Calculations on CB electrons in Cd1 K2 Sb2 Sr1 in Pmc2_1 with r²SCAN+SOC (remark: The undoped crystal's own electrons and holes change the coefficient by 10 μV/K or more up to 10¹⁸ per cm³ at 900 K, and the second set's often at heavier doping and lower temperature too. Those values hang on the gap, and on giving electrons and holes the same relaxation time. r2SCAN usually makes a gap too narrow. HSE06 gives these bands a gap of 0.73 eV) yield a peak thermoelectric power factor per relaxation time at 300 K for a thermopower magnitude of 100 μV/K or more of 1.5 ×10¹⁰ W/(m K² s), a peak thermoelectric power factor per relaxation time at 600 K for a thermopower magnitude of 100 μV/K or more of 4.5 ×10¹⁰ W/(m K² s) and a peak thermoelectric power factor per relaxation time at 900 K for a thermopower magnitude of 100 μV/K or more of 13 ×10¹⁰ W/(m K² s).

With r²SCAN, we obtain for Mg1 Rh3 Zr2 in P4/mmm a bulk modulus B of 146 GPa.

With r²SCAN shifted to the HSE06 gap, we obtain for Cr1 S3 Sm1 in Pnma a zero-frequency electronic refractive index of 3.08, an electronic dielectric constant of 9.50, a refractive index at 589 nm of 3.76, a long-wavelength birefringence of 0.205, a birefringence value (Δn) at λ = 589 nm of 0.489 and an optical absorption edge at 1 μm⁻¹ (direct transitions only) of 1.70 eV.

Calculations on K1 Sb2 in C2/m with r²SCAN+SOC (remark: The undoped crystal's own electrons and holes change the coefficient by 10 μV/K or more up to 10¹⁹ per cm³ at 600 K and up to 10²⁰ at 900 K, and the second set's often at heavier doping and lower temperature too. Those values, of which some even have their sign reversed, hang on the gap, and on giving electrons and holes the same relaxation time. r2SCAN usually makes a gap too narrow. HSE06 gives these bands a gap of 0.64 eV) yield an intrinsic σ/τ along the most conductive axis at 300 K of 0.0014 ×10¹⁸ per Ω m s, an intrinsic σ/τ along the most conductive axis at 600 K of 0.29 ×10¹⁸ per Ω m s, an intrinsic σ/τ along the most conductive axis at 900 K of 2.1 ×10¹⁸ per Ω m s, an undoped electrical conductivity over relaxation time along the second principal axis at 300 K of 0.00042 ×10¹⁸ per Ω m s, an undoped electrical conductivity over relaxation time along the second principal axis at 600 K of 0.079 ×10¹⁸ per Ω m s and an undoped electrical conductivity over relaxation time along the second principal axis at 900 K of 0.51 ×10¹⁸ per Ω m s.

Calculations on AlAs (110) (F-43m) on an AgAlTe2 (101) (I-42d) substrate with r²SCAN+rVV10 yield a work of separation of 0.613 J/m², a shortest interatomic distance across the interface of 2.46 Å and an interface dipole barrier of 0.0533 eV.

Calculations on SrSc(BO3)2 in R-3 with r²SCAN yield a wavelength at the reflectance minimum of 530 nm and a R_min at the reflectivity dip of 2 %.

With r²SCAN, we obtain for AgPuRuO6 in C2/c a Ru–O nearest-neighbor distance of 1.87 Å, a Pu–O nearest-neighbor distance of 1.94 Å and an Ag–O nearest-neighbor distance of 2.16 Å.

Calculations on K1 Mn1 O8 S2 in C2/m with r²SCAN+U yield an average Bader charge of K of 0.91 e, an average Bader charge of Mn of 1.97 e, an average Bader charge of S of 4.09 e and an average Bader charge of O of -1.38 e.